{"formula": "La4Bi2SbN2", "sg": "C2/m", "xc": "r²SCAN+rVV10", "enthalpy of formation [eV atom⁻¹]": -1.32}